Computed values

rhombohedral RbBiF6(11-20) surface in R-3, 11.7 Å thick film / HSE / theoretical band gap: 5.34 eV